MnC2N2SeS [No. 8] was studied in vdW-DF2 (remark: not the ground state), where its total magnetic moment equals 5.00 μB/formula unit.

Within r²SCAN, vanadium diantimonide [I4/mcm] is found to have a total spin moment per formula unit of 0.00 μB.

Ti<sub>3</sub>Ag<sub>2</sub>Al [P4/mmm] was studied in HSEsol (remark: another spin order may be lower), where its magnetic moment equals 3.10 μB per formula unit.

Within WC, RbVI<sub>6</sub> [C2/m] (remark: another spin order may be lower) is found to have a M<sub>tot</sub> per f.u. of 0.89 Bohr magnetons.

copper chromium disulfide [R3m] was studied in WC (remark: other calculations of this phase find no net moment), where its total magnetic moment equals 3.0 μB per formula unit.

Within r²SCAN, BeGaNS [Pca21] is found to have a M<sub>tot</sub> per f.u. of 0.00 Bohr magnetons.

Cs3Tl2Pb4 [Immm] was studied in r²SCAN, where its total spin moment equals 0.00 μB per formula unit.

Within r²SCAN, W<sub>18</sub>O<sub>53</sub>(O<sub>2</sub>) [P-1] is found to have a net moment of 0.00 μB/formula unit.